Calculated properties

With r2SCAN+rVV10, we obtain for I41/amd Sn (101) grown on Im-3m K (110) a work of separation W_sep of 0.973 J/m², a closest atomic contact across the interface of 3.47 Å and a contact potential difference Φ(film) − Φ(substrate) of 1.77 eV.
With r2SCAN+rVV10, we obtain for Fm-3m LaH2 (111) grown on P63/mmc Ti (10-11), fit 3 a work of separation W_sep of 2.12 J/m², a closest atomic contact across the interface of 1.94 Å and a contact potential difference Φ(film) − Φ(substrate) of -1.40 eV.
Calculations on Pm-3m AuZn (110) grown on I-42d AgGaTe2 (110) with r2SCAN+rVV10 (remark: this method failed a lab check: work of separation) yield a work of separation W_sep of 0.92 J/m².
Calculations on TaN (10−10) (tungsten carbide type) with a Re (0001) overlayer with r2SCAN+rVV10 yield a work of separation W_sep of 3.16 J/m², an effective work of adhesion min(W_sep, 2γ_metal) of 3.16 J/m², a contact angle of 91 ° and a separation between the metal and substrate slabs of 1.93 Å.
With r2SCAN+rVV10, we obtain for Pnma YF3 (010) grown on C2221 BaNb2O6 (010) a work of separation W_sep of 0.730 J/m², a closest atomic contact across the interface of 2.15 Å and an interfacial dipole energy of -0.0579 eV.
Calculations on bilayer MoS2 with r2SCAN+rVV10 (remark: this method failed a lab check: work of separation) yield an ideal work of separation of 0.346 J/m².
With r2SCAN+rVV10, we obtain for Cmcm Pd3Te2 (010) grown on Fm-3m KF (100) (remark: this method failed a lab check: work of separation) a work of separation W_sep of 0.35 J/m².
Calculations on Pnma K2SO4 (010) grown on F-43m NbFeSb (110) with r2SCAN+rVV10 yield a work of separation W_sep of 0.793 J/m², a closest atomic contact across the interface of 2.16 Å and an interfacial dipole energy of -1.53 eV.
Calculations on anti-CdI2-structured Ta2C (01−11) with a RuAl (110) overlayer with r2SCAN+rVV10 (remark: this method failed its lab check) yield a work of separation W_sep of 4.37 J/m², an effective work of adhesion min(W_sep, 2γ_metal) of 4.37 J/m² and a contact angle of 52 °.
With r2SCAN+rVV10, we obtain for P4/nmm ZrSiS (001) grown on I-42d AgGaSe2 (101) (remark: this method failed a lab check: work of separation) a work of separation W_sep of 0.33 J/m².
Calculations on I-42d CdSiAs2 (101) grown on P63/mmc AgAlO2 (10-10) with r2SCAN+rVV10 yield a work of separation W_sep of 0.601 J/m², a closest atomic contact across the interface of 2.31 Å and an interfacial dipole energy of -0.370 eV.
With r2SCAN+rVV10, we obtain for C2/m MgV2O6 (001) grown on F-43m InP (110) a work of separation W_sep of 0.196 J/m², a closest atomic contact across the interface of 1.67 Å and an interfacial dipole energy of 0.354 eV.